crystal & space group & theory & energy above hull [meV/atom] & cohesive energy [eV/atom] & states at Fermi level [per eV per atom] & unenhanced Sommerfeld coefficient [mJ/(mol K²)] & density [g/cm³] \\
\hline
PdEu & Cmcm & r2SCAN & 0.0 & 3.85 & 0.87 & 4.10 & 8.64 \\
Ga$_{2}$Rh$_{3}$Cr & P$\bar{3}$m1 & r2SCAN & 0.0 & 4.84 & 0.59 & 8.28 & 10.16 \\